First-principles data

Formula & Space group & System & Theory & Result \\
\hline
GaSbS3 & Pnma & electrons & HSE06+SOC & Seebeck coefficient at room temperature and a carrier concentration of 1e+18 cm⁻³ -434 uV/K; Seebeck coefficient at room temperature and a carrier concentration of 1e+19 cm⁻³ -242 uV/K; Seebeck coefficient at room temperature and a carrier concentration of 1e+20 cm⁻³ -90 uV/K; Seebeck coefficient at room temperature and a carrier concentration of 1e+21 cm⁻³ -30 uV/K \\
AsSe2 & C2 & Sb on Se's site, site 4c at 0.03 0.28 0.93 & r2SCAN+rVV10 with HSE06 band edges & emission FWHM at room temperature for electron capture in charge state 0 0.33 eV \\
Cs3Ta(O2)4 & I-42m & electrons & r2SCAN+SOC & Seebeck coefficient at room temperature and a carrier concentration of 1e+18 cm⁻³ -591 uV/K; Seebeck coefficient at room temperature and a carrier concentration of 1e+19 cm⁻³ -393 uV/K; Seebeck coefficient at room temperature and a carrier concentration of 1e+20 cm⁻³ -206 uV/K; Seebeck coefficient at room temperature and a carrier concentration of 1e+21 cm⁻³ -69 uV/K \\
MnFe$_{3}$ & P6$_{3}$/mmc & - & r2SCAN & bulk modulus B$_{0}$ 141 GPa \\
Ba2ZnN2 & I4/mmm & Al on Zn's site, in the growth that favours it most & r2SCAN with HSE06 band edges & energy of formation for net charge +1 with the electron chemical potential at the VBM 0.68 eV; energy of formation for net charge 0 with the electron chemical potential at the VBM 1.66 eV; energy of formation for net charge -1 with the electron chemical potential at the VBM 3.04 eV \\
GeSiS$_{3}$ & P2$_{1}$/c & $\mathrm{H_{i}}$ defect & r2SCAN+rVV10 with HSE06 band edges & ZPL position for hole capture by a center of charge 0 1.67 eV; Franck–Condon shift for hole capture at charge 0 1.36 eV \\
BaO$_{2}$ & Cmcm & uniaxial strain ε = -3.6% along [010] & B3LYP & calculated direct band gap 4.730 eV \\
CrF$_{5}$ & P2$_{1}$2$_{1}$2$_{1}$ & - & r2SCAN+U+rVV10 & highest spin moment in any atom-centred sphere 0.84 μB; average spin splitting in the highest 1 eV of occupied states 0.000 eV; average spin splitting in the lowest 1 eV of unoccupied states 0.00 eV; min E(other magnetic orders) − min E(altermagnetic orders) 0.7 meV per magnetic atom \\
C$_{3}$H$_{10}$NO$_{5}$P & P2$_{1}$/c & - & r2SCAN+rVV10 & n(O 2p) per atom summed over filled states 4.9; oxygen 2p band centre (filled states only, valence band top at zero) -2.66 eV; n(N 2p) per atom summed over filled states 4.0; nitrogen 2p band centre (filled states only, valence band top at zero) -6.39 eV \\
Fe$_{7}$Sn$_{8}$(10-1) surface & P2/m & terminated by a half layer of Fe, with Sn beneath & r2SCAN & surface energy γ 0.86 J m-2 \\
Ga$_{2}$SbP & I-42d & - & r2SCAN+rVV10 & bulk modulus B$_{0}$ 71 GPa \\
Cs$_{2}$KSnOF$_{5}$ & I4mm & uniaxial strain ε = -1.6% along [110] & HSE06 & lattice parameter along the a axis 6.531 Å; c-axis length 9.397 Å; mass per unit volume 4.430 g/cc; mean nearest-neighbour distance 2.298 Å; shortest Sn–neighbor distance in the first coordination shell 1.897 Å; maximum first-shell bond length around tin 2.051 Å \\
Pd$_{3}$Ag & Cmmm & - & r2SCAN & logarithmic volume derivative of the magnetic moment 5.45; bulk modulus (K) 160 GPa \\
Hf$_{2}$CuAl & P4/mmm & - & r2SCAN & real part of the dielectric function at 633 nm -5.3; imaginary part of the dielectric constant at a wavelength of 633 nm 23 \\
AgBC4N4 & P-43m & Sb substituting for B, 1 in 4 & r2SCAN & average of the 4 shortest interatomic distances from the doping site 2.222 Å; ΔV/V (per-atom volumes) 0.784 % \\
SnGeTe$_{2}$ & R3m & $\mathrm{Ni_{Ge}}$ defect & r2SCAN+rVV10 with HSE06 band edges & transition level (0/2-) above E$_{v}$ 0.14 eV; transition level (0/2-) below E$_{c}$ 0.14 eV \\